cubic LuScPd2 [Fm-3m, cubic], wavelength: 633, thickness: 10
functional: PBEsol
⟨σ_abs⟩/V over the 700–1350 nm band for a small sphere in H₂O: 6.5 μm² per μm³
average interband ε_2 from 800 to 2500 nm: 10.5

YRu2OsB2 [Cmmm]
functional: r²SCAN
⟨σ_abs⟩/V over the 700–1350 nm band for a small sphere in H₂O: 4.5 μm² per μm³
⟨σ_abs⟩/V over the 400–700 nm band for a small sphere in H₂O: 17.1 μm² per μm³